hexagonal Ag4YMg6 (P-6m2, No. 187), Au incorporated on the Mg sublattice (Au_Mg) (4-fold site), 1 in 18 | HSE06 | ΔE_sub: -0.58 eV
orthorhombic Sc7Ge2Te2 (Imm2, No. 44), neutral Te-on-Ge antisite defect (Te_Ge), 33-atom cell, from the pure elements | r2SCAN+SOC (remark: doubtful: it includes the strain energy of another functional's geometry) | E_form: -0.01 eV
GdZnGe (P63/mmc), (10-13) surface | r2SCAN | surface formation energy: 1.30 J/m2
monoclinic Ra2GeTe2Se2 (P21/m, No. 11) | r2SCAN+rVV10 | Ge 4s electron count per atom (filled states): 1.3 | occupied Ge 4s band center relative to the valence band maximum: -9.36 eV | Ge 4p electron count per atom (filled states): 2.4 | Te 5s electron count per atom (filled states): 1.8 | occupied Te 5s band center relative to the valence band maximum: -10.16 eV | Te 5p electron count per atom (filled states): 4.9
monoclinic Bi2PmTl3S6 (C2/m, No. 12) | HSE06 (remark: 4f levels left out) | calculated Eg: 1.55 eV
tetragonal Hf2Y2O5Se2 (I4/mmm, No. 139), Nb incorporated on the Hf sublattice (Nb_Hf) | HSE06 | (+/0) CTL above the VBM: 1.31 eV | (+/0) CTL below the CBM: 1.79 eV | (0/−) CTL above the VBM: 2.49 eV | (0/−) CTL below the CBM: 0.61 eV
monoclinic TiZr2Te6 (C2/m, No. 12), 2D sheet, 1 layer | r2SCAN+rVV10 | cleavage energy Ecl: 0.35 J/m2
tetragonal ordered Mg0.5Cd0.25Zn0.25O (P-4m2, No. 115), Ga incorporated on the Zn sublattice (Ga_Zn), 1 in 8 | r2SCAN | ΔE_sub: -0.53 eV
tetragonal PtCoSi (P4/nmm, No. 129) | LDA | density of states N(E) averaged over approximately EF ± 0.4 eV: 0.846 states/eV per atom
orthorhombic ZnRhAcCa (Amm2, No. 38) | r2SCAN | real part of the relative permittivity at 633 nm: -2.9 | Im(ε) at 633 nm: 17
rhombohedral InScO3 (R-3, No. 148), Sc interstitial (Sc_i), in the growth that favours it most | r2SCAN with HSE06 band edges (remark: further charges may be stable) | E_form (EF at midgap): 1.59 eV
KNaTiO3 (C2/c), at 300 K | r2SCAN | third- to second-order force ratio F3/F2 in percent at classical thermal displacements: 17 | four-phonon percentage of the total scattering rate of heat-carrying phonons: 15 | coherences' conductivity κC as a percentage of total lattice thermal conductivity: 10
monoclinic Cu3Pd2Y2 (C2/m, No. 12) | r2SCAN | Drude plasma frequency: 4.35 eV | square root of the mean-square Fermi velocity: 5.06 ×10⁵ m/s | ρλ: 14.3 ×10⁻¹⁶ Ω m² | min. plasma freq.: 3.16 eV | largest principal plasma frequency: 4.95 eV | ρ × λ (best axis): 11.3 ×10⁻¹⁶ Ω m²
half-Heusler BiPdEr | PBEsol | magnetic moment per atom: 0.89 Bohr magnetons per atom
triclinic Bi2TlCl7 (P-1, No. 2), (0 1 0) surface plane, top layer Cl, then Cl and Cl, from the bulk band edges | HSE06 | E_vac − E_VBM: 7.91 eV
rhombohedral Ba2RbIO6 (R-3, No. 148) | r2SCAN | mean Rb Bader volume: 21.8 Å³ | mean Ba Bader volume: 25.5 Å³ | mean I Bader volume: 8.4 Å³ | mean O Bader volume: 15.3 Å³
orthorhombic CoRb2S2 (Ibam, No. 72), Sr incorporated on the Rb sublattice (Sr_Rb), 1 in 12 | LDA (remark: not the ground state) | M_tot per cell: 17 μB | highest spin moment of any atom: 2.250 μB
VCo6Ga (P4/mmm) | r2SCAN | Drude plasma frequency: 3.69 eV | square root of the mean-square Fermi velocity: 2.67 ×10⁵ m/s | ρλ: 11.2 ×10⁻¹⁶ Ω m² | min. plasma freq.: 3.37 eV | largest principal plasma frequency: 3.84 eV | ρ × λ (best axis): 10.4 ×10⁻¹⁶ Ω m²
VCoSi on ZnO(0001) | r2SCAN with HSE06 band edges (remark: this method failed its lab check) | φBn: -0.33 eV | φBp: 2.83 eV
ScAg3 (I4/mmm), (112) surface | r2SCAN | surface formation energy: 1.16 J/m2
monoclinic BiPdMg4 (C2/c, No. 15) | r2SCAN | ratio of absorption cross-section to particle volume for a small sphere suspended in water at wavelengths of 400 to 700 nm: 14 μm²/μm³ | ratio of absorption cross-section to particle volume for a small sphere suspended in water at wavelengths of 700 to 1350 nm: 4.0 μm²/μm³
tetragonal Zn4Th (I4/mmm, No. 139) | r2SCAN | wavelength of the reflectance dip: 600 nm | reflectance at the dip minimum: 55 %
monoclinic MnTiP2O8 (P21/m, No. 11), at 300 K | r2SCAN+U | frequency below which phonons contribute 50% of κL: 62 1/cm | frequency below which phonons contribute 90% of κL: 187 1/cm
monoclinic NbRhBaO6 (C2, No. 5) | r2SCAN | energy above the convex hull: 109 meV/atom | cohesive energy: 5.60 eV/atom | density: 5.23 g cm⁻³